rVV10 gives K3Ga3SeS2Te3 in P1 a unit-cell volume (12 atoms) of 348.3 Å³. r²SCAN+rVV10 gives Ba2Ag5LaSe5S in Cm a unit-cell volume (Z = 2) of 716.2 Å³. MS0 gives MoTa<sub>4</sub> in R-3m a unit-cell volume (hexagonal axes, Z = 3) of 255.8 Å³. r²SCAN+D4 gives ReB<sub>4</sub> in P6<sub>3</sub>/mmc a unit-cell volume (10 atoms) of 79.50 Å³ and a volume per atom of 7.950 Å³. MS2 predicts that CrLiCs<sub>2</sub>H<sub>6</sub> in P-3m1 has a unit-cell volume of 169.2 Å³ and a number of atoms in the cell of 10. GGA-PBEsol predicts that Sr3MgFe2O6 in P4/mmm has a unit-cell volume (12 atoms) of 158.0 Å³ and a volume per atom of 13.16 Å³. r²SCAN predicts that Co3Ni in P63/mmc has a unit-cell volume (8 atoms) of 84.80 Å³. r²SCAN predicts that Nb<sub>2</sub>ZrC<sub>2</sub> in R-3m has a unit-cell volume (hexagonal axes, 15 atoms) of 205.7 Å³ and a volume per atom of 13.71 Å³. r²SCAN+rVV10 predicts that Na<sub>2</sub>TeI<sub>2</sub>Cl<sub>4</sub> in Pnnm has a unit-cell volume of 570.2 Å³ and a number of atoms in the cell of 18. r²SCAN+rVV10 predicts that TaLi<sub>2</sub>CsS<sub>4</sub> in Ama2 has a unit-cell volume of 883.5 Å³, a number of atoms in the cell of 32 and a volume per atom of 27.61 Å³. GGA-PBEsol gives Tl2Ga2SeTe3 in Pma2 a unit-cell volume of 456.1 Å³, a number of formula units Z of 2 and a volume per atom of 28.51 Å³. r²SCAN+rVV10 gives C<sub>18</sub>H<sub>48</sub>GeSi<sub>3</sub>Sn in R3 a unit-cell volume (hexagonal axes) of 1972 Å³ and a number of atoms in the cell of 213. SevenNet-0 (machine-learned potential) gives Al<sub>3</sub>Ir<sub>2</sub>Mn<sub>3</sub> in P-6m2 a unit-cell volume (8 atoms) of 124.2 Å³. vdW-DF-cx gives BiTeCl in P63mc a unit-cell volume (Z = 2) of 195.7 Å³. GGA-PBEsol predicts that WC-type MoN in P-6m2 has a unit-cell volume of 19.75 Å³, a number of formula units Z of 1 and a volume per atom of 9.876 Å³. PET-MAD-S 1.6 (machine-learned potential) predicts that La2Ta4SiGe3C2 in I4mm has a unit-cell volume (24 atoms) of 427.0 Å³. DFT-LDA predicts that TaSc2Ru3 in P4/mmm has a unit-cell volume of 92.57 Å³ and a number of atoms in the cell of 6. HSE06+D3 predicts that thio-LISICON Li<sub>4</sub>GeS<sub>4</sub> has a unit-cell volume of 622.8 Å³, a number of atoms in the cell of 36 and a volume per atom of 17.30 Å³. r²SCAN+rVV10 gives MnCrTe2I in Pnma a unit-cell volume (Z = 4) of 560.4 Å³. r²SCAN+U predicts that UCdNa<sub>2</sub>Br<sub>8</sub> in P2/m has a unit-cell volume of 390.5 Å³, a number of formula units Z of 1 and a volume per atom of 32.54 Å³. r²SCAN gives AlB2-type NbB2 in P6/mmm a unit-cell volume of 27.66 Å³, a number of atoms in the cell of 3 and a volume per atom of 9.222 Å³. PET-OMat-S (machine-learned potential) gives MgGeN2 in P-6m2 a unit-cell volume of 45.54 Å³ and a number of atoms in the cell of 4. SevenNet-0 (machine-learned potential) predicts that GaInHf<sub>4</sub>N<sub>2</sub> in P-6m2 has a unit-cell volume (8 atoms) of 131.0 Å³. r²SCAN predicts that In<sub>2</sub>Ba<sub>3</sub>O<sub>5</sub>F<sub>2</sub> in I4/mmm has a unit-cell volume (Z = 2) of 400.8 Å³.